Compound  Symmetry  Functional  Result
Ba2MnCrO6  C2/m  r2SCAN+U shifted to the HSE06 gap  refractive index at long wavelengths 2.14; electronic permittivity 4.59; refractive index at 589 nm 2.23; birefringence at long wavelengths 0.267; birefringence at 589 nm 0.325; onset of direct absorption at 1 per μm 2.69 eV
C₂₄H₂₆N₈  No. 2  r2SCAN+rVV10 shifted to the HSE06 gap  refractive index at long wavelengths 1.78; electronic permittivity 3.18; refractive index at 589 nm 1.83; birefringence at long wavelengths 0.437; birefringence at 589 nm 0.497; Abbe number 20